[r²SCAN] SrMg2Ag in Cmcm: convex hull distance ΔE_hull = 0.0 meV atom⁻¹, E_coh per atom = 2.22 eV atom⁻¹, total density of states (TDOS) at EF = 0.52 per eV per atom, Sommerfeld constant without mass enhancement = 4.88 mJ/(mol K²), density = 3.74 g/cm³
[r²SCAN+rVV10] La6As2Te3S in C2/m: convex hull distance ΔE_hull = 6 meV atom⁻¹, E_coh per atom = 5.49 eV atom⁻¹, total density of states (TDOS) at EF = 0.39 per eV per atom, Sommerfeld constant without mass enhancement = 11.0 mJ/(mol K²), density = 6.28 g/cm³, formation energy per atom including spin-orbit coupling = -1.981 eV atom⁻¹
[r²SCAN] La3Sc2Sn3 in P63/mcm: convex hull distance ΔE_hull = 73 meV atom⁻¹, E_coh per atom = 4.46 eV atom⁻¹, total density of states (TDOS) at EF = 0.57 per eV per atom, Sommerfeld constant without mass enhancement = 10.72 mJ/(mol K²), density = 5.99 g/cm³, formation energy per atom including spin-orbit coupling = -0.761 eV atom⁻¹
[r²SCAN] Mg2CuZn2 in Cmc21: convex hull distance ΔE_hull = 74 meV atom⁻¹, E_coh per atom = 2.16 eV atom⁻¹, total density of states (TDOS) at EF = 0.23 per eV per atom, Sommerfeld constant without mass enhancement = 2.70 mJ/(mol K²), density = 4.95 g/cm³
[r²SCAN] Ca2LaZn2 in Cmcm: convex hull distance ΔE_hull = 68 meV atom⁻¹, E_coh per atom = 2.40 eV atom⁻¹, total density of states (TDOS) at EF = 0.61 per eV per atom, Sommerfeld constant without mass enhancement = 7.25 mJ/(mol K²), density = 4.07 g/cm³
[r²SCAN] Ca2Ni3RhSn4 in P-4m2: convex hull distance ΔE_hull = 37 meV atom⁻¹, E_coh per atom = 4.12 eV atom⁻¹, total density of states (TDOS) at EF = 0.48 per eV per atom, Sommerfeld constant without mass enhancement = 11.4 mJ/(mol K²), density = 6.93 g/cm³, formation energy per atom including spin-orbit coupling = -0.456 eV atom⁻¹
[r²SCAN] Ca3NiCu2Al6 in R-3m: convex hull distance ΔE_hull = 46 meV atom⁻¹, E_coh per atom = 3.72 eV atom⁻¹, total density of states (TDOS) at EF = 0.33 per eV per atom, Sommerfeld constant without mass enhancement = 9.4 mJ/(mol K²), density = 3.57 g/cm³
[r²SCAN] SrPdSnSi2 in I4mm: convex hull distance ΔE_hull = 91 meV atom⁻¹, E_coh per atom = 4.17 eV atom⁻¹, total density of states (TDOS) at EF = 0.34 per eV per atom, Sommerfeld constant without mass enhancement = 3.95 mJ/(mol K²), density = 5.74 g/cm³, formation energy per atom including spin-orbit coupling = -0.472 eV atom⁻¹